## monoclinic ordered Cs3AuI0.5Br1.5 (C2/m)
r2SCAN+rVV10 results
field gradient Vzz (I): -1.11 ×10²¹ V/m²
field gradient's asymmetry (I): 0.73
quadrupole coupling size (I): 18.4 MHz
highest NQR line (I): 5.10 MHz

## rhombohedral vanadium indium aluminum oxide (VIn2AlO6) (R3)
HSE results
net magnetic moment: 0.20 μB per atom

## tetragonal intermetallic Ca2Ag3GaAl4 (P-4m2)
r²SCAN results
absorption of a small sphere in water (400 to 700 nm): 21 μm²/μm³
absorption of a small sphere in water (700 to 1350 nm): 5.5 μm²/μm³

## monoclinic Ga2Al2NP3 (Cm), (010) surface plane, 3.7 Å film
DFT-LDA results
remark: doubtful: it includes the strain energy of another functional's geometry
surface energy: 0.78 J/m²

## orthorhombic platinum mercury oxide (Pt3HgO6) (Cmmm)
r²SCAN results
lowest optical phonon at the zone centre (negative if imaginary): 71.69 cm⁻¹
mean lattice thermal conductivity at 300 K: 32.17 W/(m K)
mean lattice thermal conductivity at 300 K with a single isotope of each element: 32.66 W/(m K)

## BaCu2O2 (I41/amd), +3% uniaxial strain along [001], other dimensions held
HSE results
theoretical smallest direct gap: 2.938 eV
energy relative to the unstrained cell: 5.900 meV/atom
uniaxial stress, positive in tension: 3.555 GPa

## tetragonal intermetallic Ta8Al7 (P42/mnm)
r²SCAN results
plasma frequency: 2.11 eV
rms Fermi velocity: 2.12 ×10⁵ m/s
resistivity times mean free path: 26.4 ×10⁻¹⁶ Ω m²
lowest plasma frequency: 2.06 eV
highest plasma frequency: 2.22 eV
resistivity times mean free path along best axis: 24.6 ×10⁻¹⁶ Ω m²

## tetragonal intermetallic WNiIr2 (I4/mmm)
r²SCAN results
elastic constant (C11): 463 GPa
elastic constant (C12): 253 GPa
elastic constant (C13): 269 GPa
elastic constant (C33): 505 GPa
elastic constant (C44): 191 GPa
elastic constant (C66): 239 GPa

## cubic perovskite CsCaF3 (Pm-3m), S on F's site, in the growth that favours it most
r2SCAN with HSE06 band edges results
remark: further charges may be stable
formation energy with Fermi level at valence band top (charge +3): -4.88 eV
formation energy with Fermi level at valence band top (charge +2): -3.08 eV
formation energy with Fermi level at valence band top (charge +1): -0.59 eV
formation energy with Fermi level at valence band top (charge 0): 2.66 eV
formation energy with Fermi level at valence band top (charge -1): 7.64 eV

## SrIrP (P213), electrons
HSE06 + SOC results
Seebeck coefficient at 600 K (doping 1e+18 per cm³): 8 μV/K
Seebeck coefficient at 600 K (doping 1e+19 per cm³): 8 μV/K
Seebeck coefficient at 600 K (doping 1e+20 per cm³): 8 μV/K
Seebeck coefficient at 600 K (doping 1e+21 per cm³): 5 μV/K

## orthorhombic GeSbSe (Pnna), at 600 K
r2SCAN+rVV10 results
lattice thermal conductivity (a): 1.1 W/(m K)
lattice thermal conductivity (b): 1.3 W/(m K)
lattice thermal conductivity (c): 0.30 W/(m K)

## CaIrGa (Pnma)
r²SCAN results
density: 8.72 g/cm³
energy above competing phases: -2 meV/atom
cohesive energy: 4.69 eV/atom
states at Fermi level: 0.43 per eV per atom